DFT results

Q: What does r2SCAN give for PdLa$_{8}$Ge$_{5}$ [I$\bar{4}$, #82]?
A: The net magnetic moment is 0.00 μB/atom.

Task: estimate the r²SCAN+rVV10 result for RhMn$_{2}$S$_{6}$ [C2/m, #12].
Answer: net magnetic moment 0.58 μB/atom

Q: What does r²SCAN+rVV10 give for Rh$_{2}$GeS$_{5}$ [C2, #5]?
A: The net magnetic moment is 0.00 μB/atom.

Task: estimate the r2SCAN result for HgCdTe2 [R3m].
Answer: net magnetic moment 0.00 μB/atom